Computed values

Compound & Symmetry & Theory & Remark & Result \\
\hline
AlCaPO & Pmc21, No. 26 & r²SCAN & elastically unstable & density 2.49 g/cm³ \\
Rb2SiI6 & Fm-3m & r2SCAN+rVV10 & - & density 4.54 g/cm³; energy above competing phases 79 meV/atom; cohesive energy 2.59 eV/atom \\